Boltzmann equation in r2SCAN+rVV10 gives S1 Se3 Zn4 [No. 160] a ratio of coherence conductivity κc to total lattice thermal conductivity κL at 300 K (BTE with the r2SCAN functional) of 2.00 %, a r2SCAN Boltzmann-transport lattice thermal conductivity anisotropy (highest/lowest direction) at 300 K of 1.12, a worst-direction phonon thermal conductivity kph at 300 K (Boltzmann transport, r2SCAN) of 14.90 W/m·K, a mean relative phonon linewidth at 300 K (BTE, r2SCAN) of 1.40 % and a lattice thermal conductivity (κxx + κyy + κzz)/3 at 300 K (r2SCAN, BTE) of 16.08 W/m·K.

DFT-r2SCAN predicts that B8 O1 [No. 8] (at T = 300 K) has a lattice contribution to the thermal conductivity along a within one grain of size 100 nm of 33 W/m·K, a κL along b in a single 100 nm grain of 31 W/m·K and a lattice thermal conductivity κL of an individual 100 nm crystallite along the c axis of 24 W/m·K.

DFT-r2SCAN predicts that Ag1 Co2 Sc8 [No. 44] has a bulk modulus B of 70 GPa.

r2SCAN+U predicts that Ba1 Ni1 O6 Se2 [No. 15] (at T = 300 K) has a lattice contribution to the thermal conductivity along a within one grain of size 100 nm of 0.89 W/m·K, a κL along b in a single 100 nm grain of 1.5 W/m·K and a lattice thermal conductivity κL of an individual 100 nm crystallite along the c axis of 1.3 W/m·K.

DFT-r2SCAN predicts that a Nb6C5/Si (001) Schottky junction has an interfacial energy of 1.30 J/m2.

DFT-HSE06 gives P on the O site in amorphous Ta2O5 (remark: this method missed its lab check; a learned potential made the glass; only 2 of 6 sites gave a value) a standard deviation of the vertical +1 → 0 trap level above the valence band edge, taken over sites of 0.10 eV.

DFT-r2SCAN predicts that ReCoB [Pnma] has a magnetization M of 0.00 μ_B/atom.

AM05 gives Ni3C [P6322] (remark: doubtful: it includes the strain energy of another functional's geometry) a formation energy per atom of 0.02 eV atom⁻¹. Measurements on Ni3C (R-3c) find a formation enthalpy of 9 kcal/mol (298 K, approximate).

r2SCAN with HSE06 band edges predicts that interstitial H in Hf3TiO8 [P-1] has a zero-phonon line (ZPL) for hole capture at q = 0 of 3.78 eV, a relaxation energy for hole capture in charge state 0 of 0.93 eV, a PL peak position for radiative hole capture by the 0 charge state of 2.85 eV and a luminescence band width at 300 K for capture of a hole by the defect with charge 0 of 0.65 eV.

r2SCAN+rVV10 predicts that Cd1 I6 Sr2 [No. 162] has an effective mass of electrons of 0.53 mₑ.

HSE06 + spin-orbit coupling predicts that sodium monosilicide (NaSi) [No. 15] has a ni at 900 K of 6.8e+15 per cm³.

r2SCAN+rVV10 gives C2/m SrBi2O4(100) on Cc Cu2GeS3(010) an interface separation energy of 0.53 J/m2, a minimum distance across the interface d_min of 1.78 angstrom and an interface dipole of -1.72 eV.